Computed values

HSE predicts that In4Al4NAs7 (R3m) (at 1 GPa) has an average volume per atom of 23.5 A^3/atom.
r²SCAN predicts that Nd₂AlMoO₆ (No. 14) has an average volume per atom of 11.9 A^3/atom.
PET-MAD-S 1.6 (machine-learned potential) gives AuCd₂InSe₄ (No. 8) an average volume per atom of 28.2 A^3/atom.
r²SCAN gives HfMoCo₄Zn₂ (No. 123) an average volume per atom of 13.1 A^3/atom.
optPBE-vdW predicts that In₅AlP₄Sb₂ (No. 8) (+1% uniaxial strain along [010]) has an average volume per atom of 29.1 A^3/atom.
Stillinger-Weber (force field) predicts that CdHgS₂ (No. 26) has an average volume per atom of 25.0 A^3/atom.
r²SCAN predicts that Zr₂CO (No. 166) has an average volume per atom of 12.7 A^3/atom.
PBE0 predicts that Sn₆Si₃Ge (No. 160) (at 4.5 GPa) has an average volume per atom of 27.0 A^3/atom.